DFT (r2SCAN) predicts that La2MgRh3Si4 (P-4m2) has a mean net atomic charge of La from Bader analysis of 1.55 e, a mean net atomic charge of Mg from Bader analysis of 1.55 e, a mean net atomic charge of Rh from Bader analysis of -1.30 e and a mean net atomic charge of Si from Bader analysis of -0.19 e.

DFT (r2SCAN) predicts that ScIr6Al5 (Immm) has a mean net atomic charge of Sc from Bader analysis of 1.59 e, a mean net atomic charge of Ir from Bader analysis of -2.13 e and a mean net atomic charge of Al from Bader analysis of 2.24 e.

r²SCAN+rVV10 gives Ba2CaIn2As4 (C2/m) a mean net atomic charge of Ba from Bader analysis of 1.35 e, a mean net atomic charge of Ca from Bader analysis of 1.43 e, a mean net atomic charge of In from Bader analysis of 0.65 e and a mean net atomic charge of As from Bader analysis of -1.36 e.

r²SCAN+U predicts that Ba5V5O14 (P1) has a mean net atomic charge of Ba from Bader analysis of 1.59 e, a mean net atomic charge of V from Bader analysis of 2.02 e and a mean net atomic charge of O from Bader analysis of -1.29 e.

DFT (r2SCAN) gives RhPd3Sn4 (Pm) a mean net atomic charge of Rh from Bader analysis of -0.70 e, a mean net atomic charge of Pd from Bader analysis of -0.59 e and a mean net atomic charge of Sn from Bader analysis of 0.61 e.

DFT (r2SCAN) gives Zr3Mn2In3 (P-62m) a mean net atomic charge of Zr from Bader analysis of 1.14 e, a mean net atomic charge of Mn from Bader analysis of -0.78 e and a mean net atomic charge of In from Bader analysis of -0.63 e.

DFT (r2SCAN) gives high-temperature Ba3Y(BO3)3 a mean net atomic charge of Ba from Bader analysis of 1.62 e, a mean net atomic charge of Y from Bader analysis of 2.28 e, a mean net atomic charge of B from Bader analysis of 2.39 e and a mean net atomic charge of O from Bader analysis of -1.59 e.

DFT (r2SCAN) predicts that HP-Bi2O3 (P31c) has a mean net atomic charge of Bi from Bader analysis of 1.87 e and a mean net atomic charge of O from Bader analysis of -1.25 e.